Computed values

r2SCAN+rVV10 run on Cl2 O2 W1 (#9) finished: magnetic moment per formula unit = 0.00 μB
r2SCAN meta-GGA run on Co2 Ni2 Si1 Sn1 (#26) (remark: another spin order may be lower) finished: magnetic moment per formula unit = 2.61 μB
r2SCAN meta-GGA run on Ir2HfIn (I4/mmm) finished: magnetic moment per formula unit = 0.00 μB
DFT (PBEsol) run on Ag1 Au1 Li2 (#225) finished: magnetic moment per formula unit = 0.00 μB
r2SCAN+rVV10 run on Co1 Mn1 S2 (#26) finished: magnetic moment per formula unit = 2.0 μB
r2SCAN+rVV10 run on Br6 In2 Zr1 (#87) finished: magnetic moment per formula unit = 0.00 μB
RPBE run on Co1 Pt1 Si1 (#6) (remark: another spin order may be lower) finished: magnetic moment per formula unit = 0.94 μB
r2SCAN meta-GGA run on Sm2Co2Cl (R-3m) (remark: 4f moments left out; the magnetic order is undecided) finished: magnetic moment per formula unit = 0.00 μB
DFT (PBEsol) run on Co1 Ni5 S4 (#5) finished: magnetic moment per formula unit = 0.00 μB
r2SCAN meta-GGA run on C4 Hf8 N3 (#12) finished: magnetic moment per formula unit = 0.00 μB
r2SCAN+U run on cubic perovskite SrFeO3 (Pm-3m) finished: magnetic moment per formula unit = 4.0 μB
r2SCAN+U run on Mo3 O6 V1 (#148) finished: magnetic moment per formula unit = 0.00 μB
HSE06 hybrid DFT run on O9 Pb3 Sb4 (#146) finished: magnetic moment per formula unit = 0.00 μB
r2SCAN meta-GGA run on Li1 O4 Tc1 (#63) finished: magnetic moment per formula unit = 0.00 μB
BLYP run on L21 Ru2FeSi finished: magnetic moment per formula unit = 3.98 μB
r2SCAN meta-GGA run on Ge1 O2 (#122) finished: magnetic moment per formula unit = 0.00 μB
r2SCAN meta-GGA run on Fe1 Mn1 Si2 (#4) finished: magnetic moment per formula unit = 3.14 μB
r2SCAN meta-GGA run on WO3 (P63) finished: magnetic moment per formula unit = 0.00 μB
HSE06+D3 run on green phase BaGd2CuO5 (remark: in its own antiferromagnetic order) finished: magnetic moment per formula unit = 0.00 μB
r2SCAN meta-GGA run on Ca3OsN3 (P63/m) finished: magnetic moment per formula unit = 0.00 μB
BLYP run on Au1 Ca2 Co3 (#166) (remark: another spin order may be lower) finished: magnetic moment per formula unit = 3.57 μB
vdW-DF3-opt2 run on As2 Se6 Te1 (#12) finished: magnetic moment per formula unit = 0.00 μB
r2SCAN meta-GGA run on Al2 In1 N3 (#186) finished: magnetic moment per formula unit = 0.00 μB
r2SCAN+rVV10 run on Gd1 In7 Se19 Te1 (#1) (remark: the magnetic order is undecided) finished: magnetic moment per formula unit = 7.0 μB
HSE06 hybrid DFT run on Ni1 Sn2 U2 Zn1 (#187) (remark: another spin order may be lower) finished: magnetic moment per formula unit = 6.39 μB
r2SCAN meta-GGA run on KCu3Se3 (Pm-3n) finished: magnetic moment per formula unit = 0.00 μB
DFT (PBEsol) run on La1 Nb3 O9 (#12) finished: magnetic moment per formula unit = 0.00 μB
r2SCAN meta-GGA run on O10 Si2 Zn5 (#20) finished: magnetic moment per formula unit = 0.00 μB
r2SCAN meta-GGA run on Sn1 Te3 (#129) finished: magnetic moment per formula unit = 0.00 μB
r2SCAN meta-GGA run on Os2 Sc3 Tl1 (#164) finished: magnetic moment per formula unit = 0.00 μB
r2SCAN meta-GGA run on Ir1 O6 Pu1 Sr1 (#163) finished: magnetic moment per formula unit = 0.00 μB
HSE06 hybrid DFT run on TlInF4 (Pmma) finished: magnetic moment per formula unit = 0.00 μB